| Crystal | Theory | Remark | p-type Schottky barrier height [eV] |
|---|---|---|---|
| YSn$_3$–GaAs(110) interface | r²SCAN with HSE06 band edges | this method failed its lab check | 0.64 |